- AgCuF₃ (Pbam, no. 55): r²SCAN+U volume of the unit cell 124.7 Å³, number of formula units Z 2
- rock-salt InP (Fm-3m, no. 225): DFT (PBE) cell volume 169.9 Å³, number of formula units Z 4
- LiGaTi2O6 (P-31m): r2SCAN meta-GGA conventional cell volume 96.40 Å³, number of formula units Z 1
- Cr3BO6 (Pnma): r2SCAN meta-GGA cell volume 366.0 Å³, number of atoms in the cell 40, volume per atom 9.150 Å³
- Ba₂Mg₃F₁₀ (C2/m, no. 12): r2SCAN meta-GGA unit-cell volume 791.4 Å³, number of atoms in the cell 60, volume per atom 13.19 Å³
- Cr2MoO9 (Cmmm): PET-MAD-S 1.6 (machine-learned potential) unit cell volume (24 atoms) 320.6 Å³
- Ba₂CaV₂O₈ (R-3m, no. 166): r2SCAN meta-GGA unit cell volume (hexagonal axes) 586.9 Å³, number of formula units Z 3, volume per atom 15.05 Å³
- PbSn₉O₂₀ (Cmmm, no. 65): r²SCAN+rVV10 volume of the conventional unit cell 730.8 Å³, number of formula units Z 2, volume per atom 12.18 Å³
- ZnScInF₆ (P312, no. 149): r2SCAN meta-GGA unit cell volume 151.6 Å³, number of formula units Z 1, volume per atom 16.84 Å³
- FeCoIr (I4mm, no. 107): DFT (PBE) cell volume 74.88 Å³, number of atoms in the cell 6, volume per atom 12.48 Å³
- Li₂CuBiS₄ (I-42m, no. 121): MACE-MPA-0 (machine-learned potential) volume of the conventional unit cell (Z = 2) 347.7 Å³
- ScCu₁₄Al (P4/mmm, no. 123): r2SCAN meta-GGA unit-cell volume 195.2 Å³, number of formula units Z 1
- HfTiWC₂ (R3m, no. 160): r2SCAN meta-GGA cell volume (hexagonal axes) 187.7 Å³, number of atoms in the cell 15
- VNiP (Pnma): r2SCAN meta-GGA unit cell volume (12 atoms) 139.9 Å³
- 3C-BaRuO₃: DFT (PBEsol) unit cell volume 63.08 Å³, number of formula units Z 1
- CdSnO₂ (P4mm, no. 99): PBEsol+D3(BJ) unit-cell volume (Z = 1) 62.89 Å³
- MgHfN₂ (R-3m, no. 166): HSE06 hybrid DFT conventional cell volume (hexagonal axes, 12 atoms) 132.9 Å³
- BiHBr₂ (P6₃/mmc, no. 194): r²SCAN+rVV10 conventional cell volume (8 atoms) 188.8 Å³
- ScSe (P-6m2): HSE12+SOC volume of the unit cell (2 atoms) 40.75 Å³
- MoCl₃ (Fddd, no. 70): r²SCAN+U+rVV10 conventional cell volume 1556 Å³, number of formula units Z 16
- YSc3In2P3N3 (C2/m): MACE-MPA-0 (machine-learned potential) unit cell volume (Z = 2) 423.2 Å³
- Rb₂HfF₆ (P-3m1, no. 164): DFT (PBE) cell volume V (9 atoms) 165.4 Å³
- Sc₂FePd (P4/mmm, no. 123): PET-OMat-S (machine-learned potential) unit cell volume 66.32 Å³, number of formula units Z 1
- SrLaAu3 (Cmcm): PET-MAD-S 1.6 (machine-learned potential) unit cell volume 536.2 Å³, number of formula units Z 4
- AgCuHgGeS₄ (I-4, no. 82): DFT (PBEsol) cell volume V 333.9 Å³, number of atoms in the cell 16
- BaSrMg₂ (P4/mmm, no. 123): HSE06 hybrid DFT unit cell volume 159.0 Å³, number of formula units Z 1
- In₃SbS₂ (Fmmm, no. 69): HISS+SOC cell volume V (24 atoms) 581.0 Å³
- In₃Al₂P₃As₂ (Cm, no. 8): DFT (PBE) conventional cell volume (20 atoms) 502.9 Å³, volume per atom 25.14 Å³
- Rb₂NiPdF₆ (I4/mmm, no. 139): r²SCAN+U unit cell volume 308.4 Å³, number of formula units Z 2
- scheelite-type SrMoO₄: r²SCAN+rVV10 volume of the unit cell (Z = 4) 344.9 Å³
- SbBN₂ (P2₁/m, no. 11): rev-vdW-DF2 unit cell volume 144.4 Å³, number of atoms in the cell 8
- MnHfO₃ (R-3, no. 148): DFT (PBE) unit-cell volume (hexagonal axes) 371.1 Å³, number of atoms in the cell 30